Simulation summary

HSE06 gives La4Bi3Sb (space group P2/c) a calculated band-gap energy of 0.0 eV.
r2SCAN+D3(BJ) predicts that monoclinic C18H8N4O2 (space group C2/m, no. 12) (external pressure of 2 GPa) (remark: doubtful) has a me* of 1.30 m0.
r2SCAN+rVV10 gives triclinic C15H14O4S (space group P-1, no. 2) an E_hull of 228 meV per atom, a cohesive energy per atom of 4.99 eV per atom and a crystal density of 1.51 g/cm3.
r2SCAN+U gives rhombohedral KLi6UO6 (space group R-3m, no. 166) a modulus of rigidity (G) of 43.7 GPa, a Young's modulus (Y) of 113 GPa, a Poisson's ratio (μ) of 0.29, a crystal density of 4.49 g/cm3, an inverse volume compressibility of 90.9 GPa and a universal anisotropy of 1.3.
r2SCAN gives monoclinic Sr6Y2Al4O15 (space group C2, no. 5) a formation energy per atom of -3.3 eV per atom.
r2SCAN+U gives BaYCo2O5 (space group P1) a mean vibrational wavenumber of the Ba sublattice of 101 cm-1, a mean vibrational wavenumber of the Y sublattice of 165 cm-1, a mean vibrational wavenumber of the Co sublattice of 236 cm-1 and a mean vibrational wavenumber of the O sublattice of 372 cm-1.
r2SCAN predicts that monoclinic Cu3O2(BO3) (space group P21/c, no. 14) has a me* of 7.10 m0.
r2SCAN predicts that Rh2HfGa (space group P4/mmm) has a 4d orbital population per Rh atom (occupied states) of 8.3, a centroid of the occupied Rh 4d PDOS (EF = 0) of -3.52 eV, a 5d orbital population per Hf atom (occupied states) of 2.8, a centroid of the occupied Hf 5d PDOS (EF = 0) of -3.99 eV, a 4s orbital population per Ga atom (occupied states) of 1.1 and a centroid of the occupied Ga 4s PDOS (EF = 0) of -7.90 eV.
HSE06 predicts that orthorhombic Rb2KAlO3 (space group Cmme, no. 67) has a calculated band-gap energy of 4.4 eV.
r2SCAN gives hexagonal ThPdIn (space group P-62m, no. 189) a 5s orbital population per In atom (occupied states) of 1.1, a centroid of the occupied In 5s PDOS (EF = 0) of -5.86 eV, a 5p orbital population per In atom (occupied states) of 2.2 and a centroid of the occupied In 5p PDOS (EF = 0) of -2.39 eV.
r2SCAN predicts that hexagonal EuPd2Al3 (space group P6/mmm, no. 191) has a slope of ln(magnetic moment) vs. ln(volume) of 0.05 and an inverse volume compressibility of 104 GPa.
r2SCAN shifted to the HSE06 gap gives CaAl2C2 (space group P-3m1) a calculated absorption edge offset above Eg of 1.18 eV, a direct optical absorption onset E_onset at 10 μm⁻¹ of 2.87 eV, a direct contribution to the absorption coefficient at 589 nm of 0.00 per μm and a limiting efficiency of a 0.5-micrometre-thick solar cell based on the direct absorption spectrum of 3.8 %.
r2SCAN predicts that tetragonal InGa2 (space group I4/mmm, no. 139) has an average Bader charge of In of 0.13 e and an average Bader charge of Ga of -0.07 e.
LDA gives CsUAuTe3 (space group Cmcm) an average volume per atom of 32 A^3/atom.
r2SCAN predicts that rhombohedral BiAlO3 (space group R3c, no. 161) has a magnitude of CQ(Al) of 1.54 MHz, a highest Al NQR frequency of 0.462 MHz, a principal EFG component Vzz at the O site of -2.61 ×10²¹ V/m², an EFG asymmetry (O) of 0.36, a magnitude of CQ(O) of 1.62 MHz and a highest O NQR frequency of 0.474 MHz.
HSE06 gives the hexagonal ZrCu2Sn (10-10) surface (space group P63/mmc, no. 194) (t_film = 11.1 Å) (remark: doubtful: it includes the strain energy of another functional's geometry) a surface energy σ of 1.8 J m⁻².
r2SCAN predicts that the orthorhombic Ba2RhHO2 (110) surface (space group Immm, no. 71) has an E_vac − E_VBM of 2.9 eV.
r2SCAN predicts that CaCdP2O7 (space group P-1) has a me* at 16° from [01−1] of 0.49 m0, a conduction-band effective mass at 13° from the a axis of 0.50 m0 and a me* at 19° from [011] of 0.63 m0.
r2SCAN+U gives triclinic Ba4Co3NbO12 (space group P1, no. 1) a magnetization M of 0.0 μ_B/atom.
r2SCAN predicts that tetragonal Cr3NiRh4 (space group I4/mmm, no. 139) has an average Bader charge of Cr of 0.86 e, an average Bader charge of Ni of 0.00 e and an average Bader charge of Rh of -0.65 e.
r2SCAN+rVV10 predicts that the PrMg2(100)/hexagonal CdS(10-10) interface (remark: this method failed a lab check: work of separation) has an ideal work of separation (W_sep) of 1.66 J m⁻².
r2SCAN predicts that Ti2Mn2Ir2GeSi (space group P-4m2) has an E_hull of 131 meV per atom, a cohesive energy per atom of 5.45 eV per atom, a crystal density of 11.03 g/cm3 and a formation enthalpy with spin-orbit coupling of -0.611 eV per atom.
r2SCAN gives monoclinic AgZn2Al6 (space group C2/c, no. 15) an Im ε_inter at ħω = 3 eV of 7.1 and an Im ε_inter at ħω = 5 eV of 1.6.
r2SCAN+rVV10 gives tetragonal ZnMnAl4Se8 (space group P-4, no. 81) an E_hull of 1 meV per atom, a cohesive energy per atom of 3.96 eV per atom and a crystal density of 4.22 g/cm3.